First-principles data

Calculations on HoSF [P4/nmm, No. 129] with r²SCAN (remark: 4f levels left out) yield a calculated minimum direct band gap of 1.72 eV.

Calculations on Mg3CaO4 [Cmmm, No. 65] with r²SCAN yield a Fröhlich polaron constant α of conduction electrons of 1.86, an electron-polaron binding energy Eb of 150 meV, an electron polaron mass of 0.52 m0, a Fröhlich electron-phonon coupling parameter for holes of 4.14, a hole polaron binding energy of 347 meV and a mean longitudinal optical phonon energy of 79 meV.

Calculations on AlSb2S4Br [C2/m, No. 12] with r2SCAN+rVV10 yield a formation energy of -0.67 eV per atom.

With r²SCAN, we obtain for Y replacing Sc (13-fold site) in RuHfSc4 [P4/mmm, No. 123] (1 out of 16) a DOS within ~0.4 eV of EF of 0.969 states/eV per atom.

Calculations on TiNi4Pt [F-43m] with r²SCAN yield an electron occupation of the 3d subshell per titanium atom of 2.9, a centroid of the occupied Ti 3d PDOS (EF = 0) of -2.35 eV, an electron occupation of the 3d subshell per nickel atom of 8.8, a centroid of the occupied Ni 3d PDOS (EF = 0) of -2.06 eV, an electron occupation of the 5d subshell per platinum atom of 9.0 and a centroid of the occupied Pt 5d PDOS (EF = 0) of -3.58 eV.

With r²SCAN, we obtain for ZnSc3N [Imma, No. 74] a ρλ along the worst axis of 229 ×10⁻¹⁶ Ω m².

With r²SCAN, we obtain for a (10-10) slab of IrO3 [R-3c, No. 167] (half a layer of IrO3 termination above IrO2.5 (out of IrO3) and IrO3) a vacuum work function of 6.53 eV.

Calculations on TaTiCrC3 [Imm2, No. 44] (in the CrZrTaC3 lattice) with PBEsol+DMFT yield a largest long-lived d-shell local moment in the paramagnetic state of 2.154 Bohr magnetons and a max. instantaneous d moment of 2.698 Bohr magnetons.